1. orthorhombic HfZr2 (space group #63): DFT (PBEsol) conventional cell volume (Z = 4) 266.1 Å³